Simulation summary

Ti2PdN [P63/mmc] by r²SCAN => unit cell volume (8 atoms) 101.3 Å³
Ba$_{2}$FeTaO$_{6}$ [P4/mmm, No. 123] by PBEsol (remark: not the ground state) => conventional cell volume (10 atoms) 131.2 Å³, volume per atom 13.12 Å³